Simulation summary

Task: estimate the hybrid DFT (HSE06) result for MgPdTe in F-43m (temperature: 300).
Answer: 4ph share of the total scattering rate of heat-carrying phonons at 300 K (HSE06 phonon BTE) 14.2 % and Λ at κ_cum/κL = 0.5 (HSE06 phonon BTE, 300 K) 35.6 nm